{"formula": "Pd1 Se1 Te1", "sg": "Pmn2_1, No. 31", "xc": "DFT-r2SCAN", "intensity reflection coefficient at 450 nm [%]": 36, "intensity reflection coefficient at 550 nm [%]": 49, "intensity reflection coefficient at 633 nm [%]": 55, "intensity reflection coefficient at 650 nm [%]": 55}